{"formula": "Mg6HgO7", "sg": "R-3m", "xc": "PBEsol", "relative permittivity ε_r (electronic contribution, averaged over directions)": 4.125, "mean long-wavelength refractive index": 2.031}
{"formula": "I4NaRb2Tl", "sg": "P2/m", "xc": "AK13", "relative permittivity ε_r (electronic contribution, averaged over directions)": 2.759, "mean long-wavelength refractive index": 1.661}
{"formula": "CaO6SiTe", "sg": "P-6c2", "case": "+4.5% uniaxial strain along [0001]", "xc": "HLE16", "relative permittivity ε_r (electronic contribution, averaged over directions)": 2.989, "mean long-wavelength refractive index": 1.729, "birefringence Δn (n_e − n_o)": -0.175}
{"formula": "K2PtSSe", "sg": "C2/c", "xc": "PBEsol", "relative permittivity ε_r (electronic contribution, averaged over directions)": 5.886, "mean long-wavelength refractive index": 2.426}
{"formula": "ordered Cd0.75Zn0.25Se", "sg": "P-43m", "case": "at 10 GPa", "xc": "LDA", "remark": "doubtful", "relative permittivity ε_r (electronic contribution, averaged over directions)": 8.534, "mean long-wavelength refractive index": 2.921}
{"formula": "BaMgSeTe", "sg": "Pm", "xc": "r2SCAN", "relative permittivity ε_r (electronic contribution, averaged over directions)": 6.012, "mean long-wavelength refractive index": 2.452}